Computed values

orthorhombic Cs2SrCdBiAs in Pmc2_1 / PBE0 / conventional cell volume: 442.0 Å³ / number of atoms in the cell: 12
monoclinic CdMgCl4 in C2/m / r²SCAN+D3(BJ) / conventional cell volume: 282.1 Å³ / number of atoms in the cell: 12
Cd2Sn2P3Sb in C2 / HSE06 / conventional cell volume (16 atoms): 441.3 Å³
tetragonal Ba2SrZn in P4mm / r2SCAN / conventional cell volume: 186.6 Å³ / number of atoms in the cell: 4
trigonal InGaAl2N4 in P3m1 / LDA / conventional cell volume: 93.68 Å³ / number of atoms in the cell: 8
Zn2SeTe in Pmm2 / PET-OMAD-S (machine-learned potential) / conventional cell volume (12 atoms): 301.5 Å³
In5P2Sb3 in Imm2 / PBEsol / conventional cell volume (20 atoms): 612.4 Å³
orthorhombic TaNbAs2 in Imm2 / optPBE-vdW / conventional cell volume: 143.5 Å³ / number of formula units Z: 2